Simulation summary

Within PBE, Mn<sub>4</sub>PtNi<sub>5</sub> (space group P4/mmm, #123) is found to have a cell volume of 125.1 Å³ and a number of formula units Z of 1.
CaSrCuO3 (space group Imm2) was studied in LDA, where its cell volume equals 153.9 Å³ and its number of atoms in the cell equals 12.
Within r2SCAN, Gd2(SO4)3 (space group R-3c) is found to have a cell volume (hexagonal axes) of 1809 Å³ and a number of formula units Z of 6.
Within r2SCAN+D4, Cu2O(SO4) (space group C2/m) is found to have a cell volume of 375.4 Å³ and a number of atoms in the cell of 32.